{"compound": "Pd2Mn", "space_group": "C2/m, No. 12", "method": "r²SCAN", "conventional cell volume (Z = 4) [Å³]": 179.4}
{"compound": "cubic germanium telluride", "space_group": "Fm-3m, No. 225", "method": "PET-MAD-S 1.6 (machine-learned potential)", "volume of the conventional unit cell (Z = 4) [Å³]": 213.2, "volume per atom [Å³]": 26.65}
{"compound": "NbCrN2", "space_group": "R-3m, No. 166", "method": "SevenNet-l3i5 (machine-learned potential)", "volume of the conventional unit cell (hexagonal axes, 12 atoms) [Å³]": 116.2}
{"compound": "VMnO4", "space_group": "P2_1/c, No. 14", "method": "r²SCAN", "unit-cell volume [Å³]": 114.5, "number of formula units Z": 2, "volume per atom [Å³]": 9.540}
{"compound": "Mg2PbSiAs4", "space_group": "I-4", "method": "r2SCAN+SOC", "cell volume (Z = 2) [Å³]": 418.4}
{"compound": "Zr2Si3", "space_group": "Pmmn, No. 59", "method": "r²SCAN", "cell volume [Å³]": 171.3, "number of atoms in the cell": 10}
{"compound": "Bi3Sc3Cd3SeS2", "space_group": "Cm, No. 8", "method": "r²SCAN", "volume of the unit cell [Å³]": 766.1, "number of atoms in the cell": 24}
{"compound": "CdH2SeBr2", "space_group": "Cmc2_1, No. 36", "method": "r2SCAN+rVV10", "unit cell volume [Å³]": 541.0, "number of atoms in the cell": 24, "volume per atom [Å³]": 22.54}
{"compound": "chalcopyrite silver aluminum selenide", "method": "LDA", "unit cell volume [Å³]": 375.7, "number of formula units Z": 4, "volume per atom [Å³]": 23.48}
{"compound": "orthorhombic barium titanate", "method": "PET-OMat-S (machine-learned potential)", "volume of the conventional unit cell [Å³]": 135.9, "number of atoms in the cell": 10, "volume per atom [Å³]": 13.59}
{"compound": "PtTl2I6", "space_group": "Fm-3m, No. 225", "method": "r²SCAN", "unit cell volume [Å³]": 1380, "number of formula units Z": 4, "volume per atom [Å³]": 38.34}
{"compound": "K3ZrS3O12F", "space_group": "R3, No. 146", "method": "HSE06", "cell volume V (hexagonal axes, Z = 3) [Å³]": 904.8, "volume per atom [Å³]": 15.08}
{"compound": "ZrSeS", "space_group": "P-4m2, No. 115", "method": "PBEsol", "cell volume [Å³]": 572.7, "number of formula units Z": 8, "volume per atom [Å³]": 23.86}
{"compound": "In3AlSe10", "space_group": "P1, No. 1", "method": "PET-MAD-S 1.6+D3(BJ) (machine-learned potential)", "unit cell volume [Å³]": 378.2, "number of formula units Z": 1}
{"compound": "Zn4Sc3Si2", "space_group": "P-62m, No. 189", "method": "PET-OMat-S (machine-learned potential)", "cell volume (Z = 1) [Å³]": 151.6}
{"compound": "Cu2AuLa", "space_group": "Amm2, No. 38", "method": "BLYP", "volume of the unit cell (16 atoms) [Å³]": 327.2}